Compound & Space group & Method & Remark & Result \\
\hline
tetragonal Gd$_{2}$Ru$_{5}$Ga$_{9}$ & I4/mmm & PBE+U & - & volume of the conventional unit cell 521.9 Å³; number of atoms in the cell 32 \\
WRu2Al & P4/mmm & SevenNet-l3i5 (machine-learned potential) & doubtful: it relaxed to a cell whose proportions differ from the given one's by over 8% & volume of the conventional unit cell 57.77 Å³; number of atoms in the cell 4 \\
rhombohedral InGa$_{3}$P$_{3}$As & R3m & PET-OMAD-S (machine-learned potential) & - & volume of the conventional unit cell (hexagonal axes) 528.0 Å³; number of formula units Z 3; volume per atom 22.00 Å³ \\
orthorhombic C$_{5}$H$_{7}$Cl$_{2}$N$_{5}$ & Pnma & HSE06+D3 & - & volume of the conventional unit cell 821.0 Å³; number of formula units Z 4 \\
cubic Ba$_{2}$LaFeO$_{6}$ & Fm$\bar{3}$m & PBEsol+U & not the ground state & volume of the conventional unit cell 579.5 Å³; number of formula units Z 4 \\
tetragonal Nb$_{5}$Se$_{4}$ & I4/m & DFT (r2SCAN) & - & volume of the conventional unit cell (Z = 2) 340.9 Å³ \\
Bi4Se3Te3 & Cm & PBE+D3(BJ) & - & volume of the conventional unit cell 601.1 Å³; number of formula units Z 2 \\
orthorhombic CsPu$_{2}$Br$_{5}$ & Immm & r2SCAN+rVV10 & - & volume of the conventional unit cell 537.3 Å³; number of formula units Z 2 \\
SrCaZr2N4 & P4mm & PET-OMAD-S (machine-learned potential) & - & volume of the conventional unit cell 129.6 Å³; number of formula units Z 1 \\
orthorhombic AcPuO$_{5}$ & Immm & r2SCAN+U & - & volume of the conventional unit cell (14 atoms) 249.9 Å³; volume per atom 17.85 Å³ \\
B11 TiCu & - & DFT (LDA) & - & volume of the conventional unit cell (Z = 2) 53.03 Å³; volume per atom 13.26 Å³ \\
hexagonal Zr$_{2}$GeO$_{3}$ & P$\bar{6}$m2 & DFT (PBEsol) & - & volume of the conventional unit cell 79.44 Å³; number of atoms in the cell 6; volume per atom 13.24 Å³ \\
tetragonal GeSiO$_{4}$ & P$\bar{4}$2$_{1}$m & MACE-MPA-0 (machine-learned potential) & - & volume of the conventional unit cell 106.4 Å³; number of formula units Z 2 \\
Rh3Co4Ru5 & C2 & SevenNet-0 (machine-learned potential) & - & volume of the conventional unit cell 314.5 Å³; number of atoms in the cell 24 \\
Li6Zn3Ga2WS12 & P222 & DFT (r2SCAN) & - & volume of the conventional unit cell 489.8 Å³; number of atoms in the cell 24; volume per atom 20.41 Å³ \\
HfZrPb & P4/nmm & DFT (r2SCAN) & - & volume of the conventional unit cell 140.8 Å³; number of formula units Z 2 \\
hexagonal Pd$_{2}$TeSe & P$\bar{6}$m2 & PET-OMat-S (machine-learned potential) & - & volume of the conventional unit cell 81.81 Å³; number of formula units Z 1 \\
PdPtSi2 & P21/m & DFT (PBE) & - & volume of the conventional unit cell (8 atoms) 121.8 Å³; volume per atom 15.22 Å³ \\
trigonal Cs$_{2}$ZrF$_{6}$ (caesium hexafluorozirconate) & P$\bar{3}$m1 & DFT (PBE) & - & volume of the conventional unit cell 190.3 Å³; number of formula units Z 1; volume per atom 21.15 Å³ \\
W2SSe3 & Pmn21 & r2SCAN+D3(BJ) & - & volume of the conventional unit cell 239.1 Å³; number of formula units Z 2; volume per atom 19.93 Å³ \\
trigonal NiCu$_{7}$In$_{4}$ & P$\bar{3}$m1 & DFT (PBEsol) & - & volume of the conventional unit cell (Z = 1) 170.6 Å³ \\
CrIrNi & P21/m & DFT (PBEsol) & - & volume of the conventional unit cell 71.24 Å³; number of atoms in the cell 6; volume per atom 11.87 Å³ \\
tetragonal ordered Sn$_{0.25}$Ge$_{0.75}$ & I$\bar{4}$2d & GFN1-xTB (tight binding) & - & volume of the conventional unit cell 415.2 Å³; number of atoms in the cell 16 \\
TaSiC2 & P3m1 & DFT (PBE) & - & volume of the conventional unit cell (Z = 2) 99.70 Å³ \\
rhombohedral In$_{2}$N & R$\bar{3}$m & PET-MAD-S 1.6 (machine-learned potential) & - & volume of the conventional unit cell (hexagonal axes) 314.4 Å³; number of atoms in the cell 18 \\
tetragonal Ti$_{4}$NiGe$_{3}$ & I4/mcm & PET-OMat-S (machine-learned potential) & - & volume of the conventional unit cell (32 atoms) 485.3 Å³ \\
tetragonal LaYGa$_{2}$O$_{6}$ & I4$_{1}$/a & DFT (r2SCAN) & - & volume of the conventional unit cell 2083 Å³; number of atoms in the cell 160; volume per atom 13.02 Å³ \\
cubic Ru$_{3}$Sn$_{7}$ & Im$\bar{3}$m & rVV10 & - & volume of the conventional unit cell (Z = 4) 876.4 Å³; volume per atom 21.91 Å³ \\
RaCd30S31 & R-3 & DFT (r2SCAN) & - & volume of the conventional unit cell (hexagonal axes, 186 atoms) 3856 Å³; volume per atom 20.73 Å³ \\
rhombohedral RbIrS$_{2}$ & R3m & PET-MAD-S 1.6 (machine-learned potential) & - & volume of the conventional unit cell (hexagonal axes, Z = 3) 254.8 Å³; volume per atom 21.23 Å³ \\
Ba2PtSi & R3m & PET-OMAD-S (machine-learned potential) & - & volume of the conventional unit cell (hexagonal axes, 12 atoms) 437.5 Å³ \\
CuO$_{6}$PtSb & P-31c & DFT (r2SCAN) & - & volume of the conventional unit cell 196.6 Å³; number of formula units Z 2; volume per atom 10.92 Å³ \\